Calculated properties

Ca2RhSnO6 in P21/c / r²SCAN / constant-volume heat capacity (Cv, 50 K): 22 J/(mol K) / constant-volume heat capacity (Cv, 100 K): 77 J/(mol K) / constant-volume heat capacity (Cv, 200 K): 157 J/(mol K) / constant-volume heat capacity (Cv, 298 K): 197 J/(mol K) / constant-volume heat capacity (Cv, 600 K): 234 J/(mol K) / constant-volume heat capacity (Cv, 1000 K): 244 J/(mol K)